Computed values

r²SCAN+rVV10 run on In2SnTe in I-42d finished: constant-volume heat capacity at 50 K = 51.2 J/(mol K), constant-volume heat capacity at 100 K = 79.6 J/(mol K), constant-volume heat capacity at 200 K = 94.0 J/(mol K), constant-volume heat capacity at 298 K = 96.8 J/(mol K), constant-volume heat capacity at 600 K = 99.2 J/(mol K), constant-volume heat capacity at 1000 K = 99.6 J/(mol K)
r²SCAN run on body-centered cubic Rb (remark: At 298 K the displacement of Rb is too large for harmonic theory to hold) finished: constant-volume heat capacity at 50 K = 23.2 J/(mol K), constant-volume heat capacity at 100 K = 24.5 J/(mol K), constant-volume heat capacity at 200 K = 24.8 J/(mol K), constant-volume heat capacity at 298 K = 24.9 J/(mol K), constant-volume heat capacity at 600 K = 24.9 J/(mol K), constant-volume heat capacity at 1000 K = 24.9 J/(mol K) [experimental value: heat capacity = 31 J/(mol K) (bcc, 300 K)]
r²SCAN run on KNb(PO4)2 in C2/c finished: constant-volume heat capacity at 50 K = 38 J/(mol K), constant-volume heat capacity at 100 K = 88 J/(mol K), constant-volume heat capacity at 200 K = 157 J/(mol K), constant-volume heat capacity at 298 K = 200 J/(mol K), constant-volume heat capacity at 600 K = 260 J/(mol K), constant-volume heat capacity at 1000 K = 283 J/(mol K)
r²SCAN run on SrIn3 in P63/mmc finished: constant-volume heat capacity at 50 K = 63.6 J/(mol K), constant-volume heat capacity at 100 K = 88.0 J/(mol K), constant-volume heat capacity at 200 K = 96.4 J/(mol K), constant-volume heat capacity at 298 K = 98.4 J/(mol K), constant-volume heat capacity at 600 K = 99.6 J/(mol K), constant-volume heat capacity at 1000 K = 99.6 J/(mol K)
r²SCAN+rVV10 run on Sb2Se2S in R-3m finished: constant-volume heat capacity at 50 K = 56.5 J/(mol K), constant-volume heat capacity at 100 K = 96.5 J/(mol K), constant-volume heat capacity at 200 K = 116.0 J/(mol K), constant-volume heat capacity at 298 K = 120.5 J/(mol K), constant-volume heat capacity at 600 K = 123.5 J/(mol K), constant-volume heat capacity at 1000 K = 124.5 J/(mol K)
r²SCAN+U+rVV10 run on RbNiBr3 in P63/mmc finished: constant-volume heat capacity at 50 K = 65.5 J/(mol K), constant-volume heat capacity at 100 K = 101.0 J/(mol K), constant-volume heat capacity at 200 K = 117.5 J/(mol K), constant-volume heat capacity at 298 K = 121.5 J/(mol K), constant-volume heat capacity at 600 K = 124.0 J/(mol K), constant-volume heat capacity at 1000 K = 124.5 J/(mol K)
r²SCAN run on double perovskite NaLa2TaO6 finished: constant-volume heat capacity at 50 K = 42 J/(mol K), constant-volume heat capacity at 100 K = 97 J/(mol K), constant-volume heat capacity at 200 K = 169 J/(mol K), constant-volume heat capacity at 298 K = 203 J/(mol K), constant-volume heat capacity at 600 K = 236 J/(mol K), constant-volume heat capacity at 1000 K = 244 J/(mol K)
r²SCAN run on alpha-CaAlF5 finished: constant-volume heat capacity at 50 K = 21.7 J/(mol K), constant-volume heat capacity at 100 K = 60.2 J/(mol K), constant-volume heat capacity at 200 K = 113.4 J/(mol K), constant-volume heat capacity at 298 K = 139.3 J/(mol K), constant-volume heat capacity at 600 K = 163.8 J/(mol K), constant-volume heat capacity at 1000 K = 170.8 J/(mol K)
r²SCAN run on NaLi2Ba3H9 in P-3m1 finished: constant-volume heat capacity at 50 K = 51 J/(mol K), constant-volume heat capacity at 100 K = 93 J/(mol K), constant-volume heat capacity at 200 K = 165 J/(mol K), constant-volume heat capacity at 298 K = 224 J/(mol K), constant-volume heat capacity at 600 K = 316 J/(mol K), constant-volume heat capacity at 1000 K = 351 J/(mol K)
r²SCAN run on SrHfF6 in P21/c finished: constant-volume heat capacity at 50 K = 48.0 J/(mol K), constant-volume heat capacity at 100 K = 95.2 J/(mol K), constant-volume heat capacity at 200 K = 148.0 J/(mol K), constant-volume heat capacity at 298 K = 170.4 J/(mol K), constant-volume heat capacity at 600 K = 191.2 J/(mol K), constant-volume heat capacity at 1000 K = 196.8 J/(mol K)
r²SCAN run on YRu4Sn6 in I-42m finished: constant-volume heat capacity at 50 K = 98 J/(mol K), constant-volume heat capacity at 100 K = 190 J/(mol K), constant-volume heat capacity at 200 K = 248 J/(mol K), constant-volume heat capacity at 298 K = 262 J/(mol K), constant-volume heat capacity at 600 K = 271 J/(mol K), constant-volume heat capacity at 1000 K = 273 J/(mol K)
r²SCAN run on Ag2PbGeS4 in Ama2 finished: constant-volume heat capacity at 50 K = 81.6 J/(mol K), constant-volume heat capacity at 100 K = 128.8 J/(mol K), constant-volume heat capacity at 200 K = 171.2 J/(mol K), constant-volume heat capacity at 298 K = 184.8 J/(mol K), constant-volume heat capacity at 600 K = 196.0 J/(mol K), constant-volume heat capacity at 1000 K = 198.4 J/(mol K)
r²SCAN+rVV10 run on BPSe4 in I222 finished: constant-volume heat capacity at 50 K = 47.4 J/(mol K), constant-volume heat capacity at 100 K = 78.0 J/(mol K), constant-volume heat capacity at 200 K = 110.4 J/(mol K), constant-volume heat capacity at 298 K = 126.6 J/(mol K), constant-volume heat capacity at 600 K = 142.8 J/(mol K), constant-volume heat capacity at 1000 K = 147.0 J/(mol K)
r²SCAN run on α′-Ag3In finished: constant-volume heat capacity at 50 K = 56.4 J/(mol K), constant-volume heat capacity at 100 K = 84.8 J/(mol K), constant-volume heat capacity at 200 K = 95.6 J/(mol K), constant-volume heat capacity at 298 K = 98.0 J/(mol K), constant-volume heat capacity at 600 K = 99.2 J/(mol K), constant-volume heat capacity at 1000 K = 99.6 J/(mol K)
r²SCAN+rVV10 run on Al2Se2S in I41md finished: constant-volume heat capacity at 50 K = 32.5 J/(mol K), constant-volume heat capacity at 100 K = 63.0 J/(mol K), constant-volume heat capacity at 200 K = 96.5 J/(mol K), constant-volume heat capacity at 298 K = 109.5 J/(mol K), constant-volume heat capacity at 600 K = 120.5 J/(mol K), constant-volume heat capacity at 1000 K = 123.0 J/(mol K)
r²SCAN+rVV10 run on BiAsSe in Pnma finished: constant-volume heat capacity at 50 K = 35.7 J/(mol K), constant-volume heat capacity at 100 K = 57.9 J/(mol K), constant-volume heat capacity at 200 K = 69.6 J/(mol K), constant-volume heat capacity at 298 K = 72.3 J/(mol K), constant-volume heat capacity at 600 K = 74.1 J/(mol K), constant-volume heat capacity at 1000 K = 74.7 J/(mol K)